Calculated properties

cubic cobalt diselenide (Pa-3) was studied in B3LYP, where its magnetic moment per formula unit equals 1.00 μB.